Task: estimate the PBEsol+DMFT result for Ti2NbSb [P4/mmm].
Answer: coefficient of the T-linear term in the electronic heat capacity 7.828 mJ/(mol K²)

Q: What does PBEsol+DMFT give for Ni2CuIn [P4/mmm]?
A: The coefficient of the T-linear term in the electronic heat capacity is 3.496 mJ/(mol K²).

Task: estimate the PBEsol+DMFT result for TiFeSi2 [Fm-3m].
Answer: coefficient of the T-linear term in the electronic heat capacity 41.24 mJ/(mol K²)

Task: estimate the PBEsol+DMFT result for GaRh3Sc2(10-10) surface [P-3m1, #164] (film thickness 3.8 Å).
Answer: coefficient of the T-linear term in the electronic heat capacity 7.542 mJ/(mol K²)

Task: estimate the PBEsol+DMFT result for Sn2InCo9 [P4/mmm, #123].
Answer: coefficient of the T-linear term in the electronic heat capacity 211.3 mJ/(mol K²)

Q: What does PBEsol+DMFT give for PtTiS3O [Cm, #8]?
A: The coefficient of the T-linear term in the electronic heat capacity is 2.082 mJ/(mol K²).

Q: What does PBEsol+DMFT give for TiVCN [R3m, #160] (2.5 GPa)?
A: The coefficient of the T-linear term in the electronic heat capacity is 4.836 mJ/(mol K²).

Q: What does PBEsol+DMFT give for Co2IrW [Amm2, #38]?
A: The coefficient of the T-linear term in the electronic heat capacity is 15.444 mJ/(mol K²).